Calculated properties

Within r2SCAN+rVV10, Cs2MnPo2 (No. 72) is found to have a mean electron effective mass of 0.29 m_e.
An In-on-Ge substitution in zirconium ruthenium aluminum germanide Zr3RuAl3Ge2 (No. 157) (1-in-6 replacement) was studied in DFT (PBEsol), where its density of states within about 0.4 eV of the Fermi level equals 0.536 states/eV per atom.
Within DFT (r2SCAN), a (111)-oriented surface of Ca-In compound CaIn (No. 221) (half a layer of In termination above Ca) is found to have a tensile surface stress averaged over directions of 1.0 N/m.
the rubidium nickel palladium fluoride RbNiPdF6 (No. 5) was studied in hybrid DFT (HSE06), where its calculated least direct gap equals 2.85 eV.
LaPd2Sn2 (C2/m) was studied in r2SCAN+SOC, where its density of states within about 0.2 eV of the Fermi level equals 0.502 states/eV per atom.
the bismuth copper selenide BiCu3Se4 (No. 121) was studied in PBEsol + SOC, where its root mean square Fermi speed equals 0.31 ×10⁶ m/s, its coupling weighted logarithmic mean phonon energy equals 8.1 meV, its coupling weighted root mean square phonon energy equals 13 meV, its lambda times mean square phonon energy equals 80 meV², its phonon energy below which half of lambda lies equals 7.0 meV and its highest phonon energy equals 27 meV.
the strontium cobalt iridium oxide Sr4CoIr3O12 (No. 2) was studied in r2SCAN+U, where its states at Fermi level with spin-orbit coupling equals 0.37 per eV per atom.
Within r2SCAN+rVV10, the terbium copper telluride TbCuTe2 (No. 156) (remark: 4f moments left out) is found to have a net magnetic moment of 0.0 μB/atom.
the magnesium manganese antimonide Mg5MnSb4 (No. 156) was studied in r2SCAN+rVV10 shifted to the HSE06 gap, where its calculated onset above band gap equals 0.52 eV, its onset of direct absorption at 10 per μm equals 1.90 eV, its direct absorption at 589 nm equals 18 per μm and its efficiency of an ideal solar cell 0.5 μm thick by direct absorption equals 18.0 %.
the Pb3Bi2Te2Se4 (0001) surface (No. 166) was studied in r2SCAN+rVV10, where its surface energy equals 0.1 J/m2.
Within r2SCAN+rVV10, Ca8Bi4H2O (No. 139) is found to have an energy above hull of 3 meV/atom, a cohesive energy of 3.69 eV/atom, a density of 5.26 g/cm³ and a formation energy with spin-orbit coupling of -1.311 eV/atom.
face-centered cubic platinum(100)/monoclinic magnesium molybdate (110) was studied in r2SCAN+rVV10, where its shortest distance across equals 2.10 Å and its interface dipole equals 1.30 eV.